Li5Ni2CuN3 in Amm2 was studied in r2SCAN, where its unit cell volume equals 250.4 Å³ and its number of formula units Z equals 2.

Within revTPSS, NiGe in P213 is found to have a unit cell volume of 100.6 Å³, a number of formula units Z of 4 and a volume per atom of 12.57 Å³.

L12 Al3Hf was studied in r2SCAN, where its unit cell volume (Z = 1) equals 67.00 Å³ and its volume per atom equals 16.75 Å³.

Within HSE06, Be3Ga4Si3B2N12 in Pc is found to have a unit cell volume (Z = 2) of 418.6 Å³.

Within PET-MAD-S 1.6 (machine-learned potential), SiSn in P-3m1 is found to have a unit cell volume of 107.9 Å³ and a number of formula units Z of 2.

ReZrS2Te2 in P3m1 was studied in rev-vdW-DF2, where its unit cell volume equals 144.8 Å³ and its number of atoms in the cell equals 6.

InMg2BiO6 in R3 was studied in HSE06, where its unit cell volume (hexagonal axes, 30 atoms) equals 353.4 Å³ and its volume per atom equals 11.78 Å³.

Within rev-vdW-DF2, LiH2N in P-421m is found to have a unit cell volume (Z = 2) of 61.21 Å³ and a volume per atom of 7.651 Å³.

Rh4TiIn3 in P4/mmm was studied in HSE06, where its unit cell volume (Z = 1) equals 127.0 Å³.

Within CHGNet 0.3.0 (machine-learned potential), B2 TiNi in Pm-3m is found to have a unit cell volume (2 atoms) of 27.13 Å³ and a volume per atom of 13.56 Å³.

Within LDA, Ir4P4Te3S in R3 is found to have a unit cell volume (hexagonal axes, 36 atoms) of 624.9 Å³.

SnGeSe2 in R3m was studied in r²SCAN+rVV10, where its unit cell volume (hexagonal axes) equals 300.6 Å³ and its number of atoms in the cell equals 12.

Al3Ca in R-3m was studied in r2SCAN, where its unit cell volume (hexagonal axes, Z = 9) equals 731.5 Å³ and its volume per atom equals 20.32 Å³.

cubic perovskite FeSrO3 in Pm-3m was studied in r2SCAN, where its unit cell volume (5 atoms) equals 56.32 Å³.

Fe2ZrGe in Fm-3m was studied in M06-SX, where its unit cell volume equals 213.0 Å³ and its number of formula units Z equals 4.

fcc Co was studied in PBEsol, where its unit cell volume (4 atoms) equals 41.60 Å³.